First-principles data

r2SCAN+rVV10, against HSE06's band edges run on Zn₄CdTe₅ in P3m1, Li replacing Zn (LiZn) finished: trap depth of the deepest defect level, relative to the nearest band edge = 0.19 eV, E_C − E_D = 1.82 eV, dopant acceptor level above the VBM = 0.19 eV
r2SCAN+rVV10, against HSE06's band edges run on β-SnS in Cmcm, interstitial Al finished: trap depth of the deepest defect level, relative to the nearest band edge = 0.22 eV
a hydrogen-like model (on r2SCAN+rVV10's band mass) run on Sn₂Cd₂SbAs₃ in C2, Ag replacing Cd (AgCd) (remark: a hydrogen-like estimate) finished: trap depth of the deepest defect level, relative to the nearest band edge = 0.09 eV, ionisation energy of the Ag acceptor (E_A − E_VBM) = 0.10 eV